DFT results

Ge3La (Cmcm, #63) | DFT (r2SCAN) | volume 23.2 Å³/atom
Ag7S6Ta (Pc, #7), Fe_Ta defect | DD-RSH-CAM | transition level above valence band (0/-1) 0.23 eV | transition level below conduction band (0/-1) 1.73 eV | transition level above valence band (-1/-2) 0.72 eV | transition level below conduction band (-1/-2) 1.25 eV
AgKO4Y2(01-12) surface (P-3m1, #164) | DFT (r2SCAN) | surface energy 0.72 J/m2
MgSiAsP (Cc), at 300 K | DFT (r2SCAN) | frequency below which heat is carried in 100 nm grains (50%) 83 cm-1 | frequency below which heat is carried in 100 nm grains (90%) 178 cm-1